First-principles data

Crystal  Space group  Functional  Remark  Result
SnBeAg<sub>2</sub>S<sub>4</sub>  I-42m  r²SCAN+rVV10  -  net magnetic moment 0.00 μB per formula unit
V<sub>2</sub>OH<sub>2</sub>F<sub>2</sub>  C2/c  r²SCAN0  another spin order may be lower  magnetic moment per formula unit 4.00 μB
BaSr<sub>5</sub>V<sub>2</sub>O<sub>16</sub>As<sub>2</sub>  P-1  r²SCAN  -  total spin moment 0.00 μB/formula unit
Ga<sub>3</sub>Y<sub>5</sub>  P6<sub>3</sub>/mcm  r²SCAN  -  total magnetic moment 0.90 μB per formula unit
HfCoCu<sub>2</sub>Se<sub>4</sub>  I-42m  r²SCAN  another spin order may be lower  magnetic moment 3.00 μB per formula unit
Li3In2  R-3m  r²SCAN  -  magnetic moment 0.00 μB per formula unit
Ti4SnTe8  R-3m  r²SCAN+rVV10  -  total spin moment per formula unit 2.12 μB
Al<sub>3</sub>Fe<sub>2</sub>  C2/m  r²SCAN  -  magnetic moment 0.00 μB per formula unit
PoO<sub>2</sub> (polonium(IV) oxide)  Fm-3m  r²SCAN  -  magnetic moment 0.00 μB per formula unit
FePd4Pt4  C2/m  r²SCAN  another spin order may be lower  magnetic moment 5.84 μB/formula unit
Mo<sub>3</sub>Ru<sub>3</sub>N<sub>4</sub>  P4mm  AM05  -  net magnetisation per formula unit 0.44 μB
LaPCl  P2<sub>1</sub>/c  r²SCAN+rVV10  -  total spin moment 0.00 μB/formula unit